Computed values

We ran r2SCAN meta-GGA on Ru-99 Moessbauer spectrometry of Ru₄Nb₃Mg [I4/mmm, No. 139] and found that its Ru isomer shift δ (vs. Ru metal) is -0.06 mm/s, its nuclear quadrupole coupling constant of ruthenium is 0.05 mm/s, its Vzz at the Ru nucleus is 0.63 ×10²¹ V/m² and its quadrupole asymmetry parameter for ruthenium is 0.42. We ran r2SCAN meta-GGA on Cr₂GaKO₈ [P3̄, No. 147] and found that its formation energy relative to the convex hull is 6 meV atom⁻¹, its cohesive energy is 4.74 eV per atom and its density ρ is 3.33 g/cm³. We ran HISS on pyrite-type tin dioxide [Pa3̄, No. 205] (+2.25% shear strain between [110] and [001]) and found that its min. optical phonon freq. at Γ (imag. as negative) is 121.5 1/cm. When Zn₄AsNI₂ [I4̄, No. 82] is calculated with r²SCAN shifted to the HSE06 gap, the computed blueshift of the absorption onset from the bandgap is 0.05 eV, the direct optical absorption onset E_onset at 10 μm⁻¹ is 3.48 eV, the 589 nm absorption coefficient due to k-conserving transitions is 0.00 per μm and the photovoltaic efficiency limit of a 0.5 μm film from direct optical transitions is 16.5 %. When AuGaZrO4 [C2/m] is calculated with r2SCAN meta-GGA, the cell volume per atom is 14.3 A^3/atom. We ran r²SCAN+rVV10 on NaFeS2 [C2/m] and found that its electron m* (∥ b) is 2.8 m0, its electron effective mass me* at 22° to [101̄] is 8.0 m0 and its electron effective mass me* at 17° to [101] is 16 m0. When interstitial W diffusion in zinc-blende gallium arsenide (net charge 0) is calculated with RPA+ on HSE06's orbitals (remark: At the highest saddle the closed shell isn't the lowest electronic state; If the spin changes on the way, to 2 unpaired electrons, the barrier in r2SCAN in the smaller cell could be as low as 1.54 eV; The program warned of excitonic_instability), the activation energy for 3D migration is 2.03 eV. We ran r²SCAN+U on MoWMnO₆ [Pc, No. 7] and found that its 11 component of the elastic stiffness tensor in Voigt notation is 239 GPa, its 12 component of the elastic stiffness tensor in Voigt notation is 160 GPa, its 13 component of the elastic stiffness tensor in Voigt notation is 138 GPa, its 22 component of the elastic stiffness tensor in Voigt notation is 236 GPa, its 23 component of the elastic stiffness tensor in Voigt notation is 138 GPa and its 33 component of the elastic stiffness tensor in Voigt notation is 336 GPa.